Simulation summary

| crystal | symmetry | method | remark | result |
|---|---|---|---|---|
| S3SeSn2 | P3m1 | PBE+D3(BJ) | - | cell volume 139.2 Å³; number of formula units Z 1 |
| SeTe5Zn6 | I222 | PBEsol | - | volume of the unit cell 584.2 Å³; number of atoms in the cell 24 |
| CdTe2Zn | P-4m2 | bond-order (force field) | - | conventional cell volume 122.4 Å³; number of formula units Z 1 |
| AgMgPS4 | Pna21 | r2SCAN+rVV10 | - | volume of the conventional unit cell (28 atoms) 598.9 Å³; volume per atom 21.39 Å³ |
| 2H-MoTe2 | - | r2SCAN+D4 | - | volume of the conventional unit cell 155.3 Å³; number of formula units Z 2 |
| VH4O2ICl | Cm | LDA+U | not the ground state | unit-cell volume (18 atoms) 249.7 Å³ |
| La7Mg2N8 | P63/mmc | r2SCAN | - | unit cell volume (34 atoms) 589.2 Å³ |
| KNaO4RbRe | I-4 | LDA | - | unit cell volume (16 atoms) 267.7 Å³ |